crystal, space group, theory, density of states at the Fermi energy including spin-orbit interaction [per eV per atom], cohesive energy Ec including the spin-orbit interaction [eV/atom]
HfCoB4, Pbam, r²SCAN, 0.30, 6.51